Simulation summary

Formula & Space group & Functional & Remark & Result \\
\hline
strontium aluminum tantalate (Sr$_{2}$AlTaO$_{6}$) & P4/mcc & SevenNet-l3i5 (machine-learned potential) & - & unit-cell volume (Z = 2) 245.6 Å³ \\
SrAl$_{2}$P$_{2}$ & P6$_{3}$/mmc & PBEsol & - & unit-cell volume 223.9 Å³; number of formula units Z 2; volume per atom 22.39 Å³ \\
K$_{3}$Au(CN)$_{2}$ & P$\bar{3}$m1 & r2SCAN & - & unit-cell volume (8 atoms) 211.8 Å³ \\
FeIn$_{3}$ & P4$_{2}$/mnm & MACE-MPA-0 (machine-learned potential) & - & unit-cell volume (16 atoms) 345.1 Å³ \\
Pd$_{8}$Ga & I4/mmm & PBEsol & - & unit-cell volume (Z = 2) 259.7 Å³ \\
Zn2In2S5 & R3m & rev-vdW-DF2 & - & unit-cell volume (hexagonal axes, 27 atoms) 599.9 Å³ \\
RuAgPt2 & P3m1 & PBEsol & - & unit-cell volume (4 atoms) 60.03 Å³; volume per atom 15.01 Å³ \\
TaZrCN & R3m & PBEsol & - & unit-cell volume (hexagonal axes) 137.1 Å³; number of atoms in the cell 12 \\
SnSc$_{6}$Te$_{10}$ & R$\bar{3}$m & PET-OMAD-S+D3(BJ) (machine-learned potential) & - & unit-cell volume (hexagonal axes) 1380 Å³; number of formula units Z 3 \\
tetragonal LiYO2 & I41/amd & PBEsol & - & unit-cell volume 201.0 Å³; number of formula units Z 4; volume per atom 12.56 Å³ \\
Sc4P3S & Cmmm & PBEsol & - & unit-cell volume (16 atoms) 285.5 Å³ \\
Mg5Pd6Bi & Cmmm & r2SCAN & - & unit-cell volume 398.6 Å³; number of atoms in the cell 24 \\
Rb$_{3}$Y$_{2}$(AsO$_{4}$)$_{3}$ & C2 & r2SCAN & - & unit-cell volume (80 atoms) 1252 Å³ \\
CAS2 (CaAl$_{2}$Si$_{2}$O$_{8}$) & P$\bar{3}$ & HSE06 & - & unit-cell volume 167.5 Å³; number of formula units Z 1; volume per atom 12.89 Å³ \\
MgP$_{2}$TiTe$_{6}$ & C2 & PBE+D3(BJ) & not the ground state & unit-cell volume 558.5 Å³; number of atoms in the cell 20; volume per atom 27.92 Å³ \\
ScGaO$_{3}$ & Pm$\bar{3}$m & r2SCAN & - & unit-cell volume 52.25 Å³; number of formula units Z 1; volume per atom 10.45 Å³ \\